Calculated properties

formula, symmetry, functional, remark, result
Pd3Au, I4/mmm, DFT (PBEsol), -, volume of the conventional unit cell (8 atoms) 121.1 Å³
In3Ge2, R-3m, DFT (r2SCAN), -, "volume of the conventional unit cell (hexagonal axes, Z = 3) 407.9 Å³"
orthorhombic Mg3SSe2, No. 71, PET-MAD-S 1.6 (machine-learned potential), -, volume of the conventional unit cell 234.9 Å³; number of atoms in the cell 12
IrP, Pnma, SevenNet-0 (machine-learned potential), doubtful: it relaxed to a cell whose proportions differ from the given one's by over 8%, volume of the conventional unit cell 123.8 Å³; number of formula units Z 4
cubic Cu, No. 225, DFT (PBEsol), -, volume of the conventional unit cell (4 atoms) 45.77 Å³; volume per atom 11.44 Å³
triclinic PbLa3Sb4S12, No. 1, r2SCAN+rVV10, -, volume of the conventional unit cell (Z = 1) 491.4 Å³
trigonal Zr3S5Te, No. 156, BEEF-vdW, -, volume of the conventional unit cell (Z = 1) 234.4 Å³
Fe2Ga2Te5, P4, r2SCAN+rVV10, -, volume of the conventional unit cell (18 atoms) 531.5 Å³; volume per atom 29.53 Å³
TmAgSi, P-62m, DFT (r2SCAN), -, volume of the conventional unit cell (Z = 3) 172.8 Å³
tetragonal Ag-Cu-Al compound AgCuAl4, No. 123, DFT (PBE), -, volume of the conventional unit cell 107.8 Å³; number of formula units Z 1
Lu2S3, R-3c, DFT (PBE), -, volume of the conventional unit cell (hexagonal axes) 720.3 Å³; number of formula units Z 6
orthorhombic zirconium aluminum chromium oxide (Zr6AlCrO2), No. 38, vdW-DF3-opt1, -, volume of the conventional unit cell (Z = 2) 330.5 Å³
tetragonal Y-Pd-In compound Y5PdIn4, No. 123, DFT (r2SCAN), -, volume of the conventional unit cell 254.6 Å³; number of atoms in the cell 10; volume per atom 25.46 Å³
trigonal Ca2H3Br, No. 164, r2SCAN+rVV10, -, volume of the conventional unit cell (Z = 1) 88.56 Å³
Sr2Au4ZnSi3, P-4m2, DFT (r2SCAN), -, volume of the conventional unit cell 201.1 Å³; number of formula units Z 1
tetragonal La-Sc-Ag compound La2ScAg, No. 99, hybrid DFT (HSE06), -, volume of the conventional unit cell (Z = 1) 117.8 Å³
zinc-blende InP, F-43m, PET-OMat-S+D3(BJ) (machine-learned potential), -, volume of the conventional unit cell 204.6 Å³; number of formula units Z 4; volume per atom 25.57 Å³
FrSnBr3, Pm-3m, r2SCAN+rVV10, -, volume of the conventional unit cell (5 atoms) 193.5 Å³
tetragonal Ag-Au-In compound Ag3AuIn8, No. 98, DFT (PBEsol), -, volume of the conventional unit cell (48 atoms) 1046 Å³
tetragonal nickel oxide (NiO), No. 131, PET-OMAD-S (machine-learned potential), -, volume of the conventional unit cell (4 atoms) 38.08 Å³
cubic strontium ruthenium hydride (Sr2RuH6), No. 225, mBEEF, -, volume of the conventional unit cell (Z = 4) 449.0 Å³
Nb2MnFeSi2, Pmc21, DFT (r2SCAN), -, volume of the conventional unit cell 168.7 Å³; number of atoms in the cell 12
tetragonal W-Nb compound WNb, No. 131, optB88-vdW, -, volume of the conventional unit cell (8 atoms) 137.8 Å³
hexagonal calcium gold arsenide (CaAuAs), No. 187, DFT (PBEsol), -, volume of the conventional unit cell 66.54 Å³; number of formula units Z 1
monoclinic In6AlN2As5, No. 8, DFT (PBEsol), -, volume of the conventional unit cell (Z = 2) 647.1 Å³
tetragonal lanthanum rhodium iridium arsenide (La2Rh4IrAs3), No. 115, DFT (r2SCAN), -, volume of the conventional unit cell (10 atoms) 186.7 Å³
MgCdZn2Te4, I-4m2, MACE-MPA-0 (machine-learned potential), -, volume of the conventional unit cell 418.4 Å³; number of formula units Z 2
antiperovskite Ca3AuN, -, MS-PBEl, -, volume of the conventional unit cell (5 atoms) 115.9 Å³
trigonal VNbCN, No. 156, DFT (PBE), -, volume of the conventional unit cell 39.75 Å³; number of atoms in the cell 4
triclinic RbScZnBr3Cl3, No. 1, DFT (r2SCAN), -, volume of the conventional unit cell (Z = 1) 285.3 Å³
tetragonal hafnium molybdenum nitride (HfMo3N4), No. 139, hybrid DFT (HSE06), -, volume of the conventional unit cell 164.6 Å³; number of formula units Z 2
trigonal Zr2P2S, No. 164, DFT (PBEsol), doubtful: it relaxed to a cell whose proportions differ from the given one's by over 8%, volume of the conventional unit cell (Z = 1) 87.78 Å³